Calculated properties

Task: estimate the r2SCAN+rVV10 result for zinc-blende CdSe (F-43m).
Answer: average linear thermal expansion coefficient at 100 K 0.0 ×10⁻⁶ K⁻¹, average linear thermal expansion coefficient at 200 K 2.3 ×10⁻⁶ K⁻¹, average linear thermal expansion coefficient at 300 K 2.9 ×10⁻⁶ K⁻¹, average linear thermal expansion coefficient at 400 K 3.1 ×10⁻⁶ K⁻¹, average linear thermal expansion coefficient at 500 K 3.2 ×10⁻⁶ K⁻¹ and average linear thermal expansion coefficient at 700 K 3.3 ×10⁻⁶ K⁻¹
When CdSe (P63mc) is measured, the linear thermal expansion coefficient is 3.8 10⁻⁶/K (300 K).

Task: estimate the r2SCAN+rVV10 result for ZnO₂F₂ (P2/c).
Answer: c-axis hole effective mass 12 m0

Task: estimate the r2SCAN result for GaCa₂Ge₂ (P4/mbm).
Answer: wavelength of the reflectance dip 420 nm and reflectance at the dip 47 %

Q: What does r2SCAN give for PtMn₂Ti₃ (P4/mmm)?
A: The resistivity ρ_a at T = 300 K is 10 micro-ohm cm and the c-axis resistivity at 300 K is 17 micro-ohm cm.

Q: What does r2SCAN+rVV10 give for the NiGa₂S₄ bilayer (remark: this method failed a lab check: work of separation)?
A: The W_sep is 0.264 J/m².

Task: estimate the r2SCAN-L result for Ga_Mg (site 3 of 3) in Zn₃Mg₅O₈ (P2/m) (1/10 substitution) (remark: doubtful: it includes the strain energy of another functional's geometry).
Answer: ΔE_sub 4.35 eV

Q: What does r2SCAN give for CrFeMnLaN₄ (Cc)?
A: The mass density is 5.71 g/cm3, the energy relative to the most stable decomposition products is 158 meV per atom, the cohesive energy of the solid is 5.02 eV/atom and the total density of states (TDOS) at E_F is 0.09 per eV per atom.

Task: estimate the HSE06+D3 result for H5NF2 (Imm2).
Answer: mass density 1.395 g/cm3, average nearest-neighbor distance 1.058 Å, a 4.395 Å, unit-cell parameter b 5.472 Å, unit-cell edge length c 5.647 Å and F-site bond distance averaged over the first neighbor shell 1.168 Å
Measurements on H5NF2 (orthorhombic, Pmna) find a density of 1.5 g/cm³.

Task: estimate the r2SCAN result for Np₂CeBa₃O₉ (P3̄m1).
Answer: mean atomic volume 17.5 Å3/atom

Task: estimate the HSE06 result for Sn₃TiS₇Se (R3m) (under uniaxial strain of +2% in the [0001] direction).
Answer: a 7.408 Å, unit-cell edge length c 17.76 Å, mass density 4.175 g/cm3, average nearest-neighbor distance 2.514 Å, shortest bond length from Sn to its first coordination sphere 2.557 Å and distance from Sn to its farthest first-shell neighbor 2.664 Å

Task: estimate the PET-OMat-S (machine-learned potential) result for Al₂TeSe₄ (I4/m).
Answer: elastic tensor component C44 20.14 GPa, VRH Poisson's ratio 0.080, longitudinal sound velocity v_l (polycrystalline) 3.270 km s⁻¹, polycrystalline transverse sound velocity 2.210 km s⁻¹ and Debye temperature Θ_D from the average sound velocity 234.9 K

Task: estimate the r2SCAN+U result for MnP4O12 (C2/c).
Answer: spacing between the uppermost valence band and the next one of like spin 0.10 eV

Task: estimate the r2SCAN result for Au₈Pd₃Mn₄ (P4/mmm).
Answer: average QTAIM charge of Mn 1.05 e, average QTAIM charge of Pd -0.25 e and average QTAIM charge of Au -0.43 e

Q: What does r2SCAN give for the (001) Mn₂ScBC surface (Cmcm) (outermost layer Mn, subsurface C)?
A: The work function φ is 4.18 eV.

Task: estimate the r2SCAN result for CrZnTeO₆ (P3̄1c).
Answer: rms atomic displacement of zinc per Cartesian direction at 0 K 0.046 Å, rms atomic displacement of chromium per Cartesian direction at 0 K 0.037 Å, rms atomic displacement of tellurium per Cartesian direction at 0 K 0.029 Å and rms atomic displacement of oxygen per Cartesian direction at 0 K 0.053 Å

Task: estimate the r2SCAN result for Hf8C4ON3 (R-3m).
Answer: size of the N NMR quadrupolar coupling C_Q 0.305 MHz and highest-frequency N NQR line 0.281 MHz

Task: estimate the r2SCAN result for Ag₂S (Cmcm).
Answer: ε_∞ 8.25, ionic dielectric constant 3.80, refractive index (RI) 2.87, birefringence Δn 0.294, sub-gap reflectivity R 0.234 and electronic dipole polarizability 10.3 Å³ per formula unit
Experimentally, Ag2S (P21/c) has a refractive index of 3.55 (at 589 nm).

Task: estimate the r2SCAN result for V6NiAs (Pm-3).
Answer: net magnetization 0.41 μB per atom

Q: What does r2SCAN+rVV10 give for Na₂RbAsS₄ (I4̄2m)?
A: The size of the Na NMR quadrupolar coupling C_Q is 3.51 MHz, the highest-frequency Na NQR line is 1.76 MHz, the V_zz at the As nucleus is 0.58 ×10²¹ V/m², the asymmetry parameter η of the As EFG tensor is 0.00, the size of the As NMR quadrupolar coupling C_Q is 4.35 MHz and the highest-frequency As NQR line is 2.17 MHz.

Task: estimate the r2SCAN result for NpBeBaS₄ (P2₁/m).
Answer: average QTAIM charge of Ba 1.53 e, average QTAIM charge of Be 1.67 e, average QTAIM charge of Np 2.08 e and average QTAIM charge of S -1.32 e

Q: What does HSE06 give for an iron substitutional on dysprosium in hexagonal dysprosium oxide (remark: 4f levels left out)?
A: The (+/0) thermodynamic transition level above the valence band edge is 0.33 eV, the (+/0) thermodynamic transition level below the conduction band edge is 5.42 eV, the (0/-) thermodynamic transition level above the valence band edge is 2.53 eV, the (0/-) thermodynamic transition level below the conduction band edge is 3.22 eV, the (-/2-) thermodynamic transition level above the valence band edge is 5.07 eV and the (-/2-) thermodynamic transition level below the conduction band edge is 0.68 eV.

Q: What does GFN1-xTB (tight binding) give for zinc-blende BeSe (F4̄3m) (+1.5% equibiaxial strain in (001))?
A: The elastic strain energy is 3.910 meV per atom and the average in-plane normal stress (+ tensile, − compressive) is 2.401 GPa.

Task: estimate the r2SCAN result for ZnIrNbO6 (P42nm).
Answer: number of electrons in occupied 3d states per Zn atom 9.9, occupied Zn 3d band centre relative to the VBM -5.19 eV, number of electrons in occupied 5d states per Ir atom 6.3, occupied Ir 5d band centre relative to the VBM -4.32 eV, number of electrons in occupied 4d states per Nb atom 2.5 and occupied Nb 4d band centre relative to the VBM -4.92 eV

Task: estimate the r2SCAN with HSE06 band edges result for interstitial O in tetragonal zircon BiVO4 (I41/amd) (in the growth that favours it most).
Answer: E_form (E_F at midgap) 2.37 eV